Formula & Symmetry & Method & Result \\
\hline
Bi2TeSe & R-3m & DFT-PBEsol & volume of the conventional unit cell (hexagonal axes) 352.9 Å³; number of formula units Z 3 \\
CsCO$_2$N$_5$ & C2/c & DFT-r2SCAN & volume of the conventional unit cell (72 atoms) 1133 Å³; volume per atom 15.73 Å³ \\
InTl$_3$Ba$_4$P$_4$ & Cm & DFT-PBEsol & volume of the conventional unit cell 738.9 Å³; number of formula units Z 2 \\
SrCaY2Co2Ru2Si4 & P4mm & DFT-r2SCAN & volume of the conventional unit cell 243.0 Å³; number of formula units Z 1 \\
Zn$_2$IrCa & Cmcm & DFT-r2SCAN & volume of the conventional unit cell 303.0 Å³; number of atoms in the cell 16 \\
RbYPuCl6 & P-31c & r2SCAN+rVV10 & volume of the conventional unit cell 598.1 Å³; number of formula units Z 2 \\
MoF3 & R-3c & r2SCAN+U & volume of the conventional unit cell (hexagonal axes, 24 atoms) 340.3 Å³ \\
C$_{10}$H$_{40}$Mn$_2$N$_{10}$S$_6$Sn$_2$ & P$\bar{1}$ & r2SCAN+rVV10 & volume of the conventional unit cell 728.0 Å³; number of formula units Z 1; volume per atom 10.40 Å³ \\
GaTa$_3$ & P4/mmm & HISS & volume of the conventional unit cell 68.14 Å³; number of formula units Z 1 \\
In$_4$Ni$_4$Sr$_3$ & I$\bar{4}$3m & DFT-r2SCAN & volume of the conventional unit cell (22 atoms) 495.9 Å³ \\
IrRuO$_3$ & P1 & DFT-r2SCAN & volume of the conventional unit cell (160 atoms) 1763 Å³ \\
Pt$_2$HfS$_5$Te & Cm & r2SCAN+D3(BJ) & volume of the conventional unit cell (18 atoms) 386.2 Å³; volume per atom 21.46 Å³ \\
Co$_3$AsP & Fd$\bar{3}$m & r2SCAN+rVV10 & volume of the conventional unit cell 1076 Å³; number of atoms in the cell 80 \\
Al$_2$ScY$_5$O$_2$ & Amm2 & MACE-MPA-0 (machine-learned potential) & volume of the conventional unit cell (Z = 2) 416.0 Å³ \\
tetragonal LiNH$_2$ & - & r2SCAN+D4 & volume of the conventional unit cell 246.7 Å³; number of atoms in the cell 32 \\
In$_5$NiY$_3$ & P$\bar{6}$2m & MACE-MPA-0 (machine-learned potential) & volume of the conventional unit cell 215.1 Å³; number of atoms in the cell 9; volume per atom 23.90 Å³ \\